Calculated properties

formula, method, remark, result
1L-GaGeTe/1L-PdS2, r²SCAN+rVV10 with HSE06 band edges, this method failed a lab check: barrier for holes, VBO (PdS2 relative to GaGeTe) -0.873 eV
HfNCl on GaS, r²SCAN+rVV10 with HSE06 band edges, this method failed a lab check: barrier for holes, VBO (GaS relative to HfNCl) 0.673 eV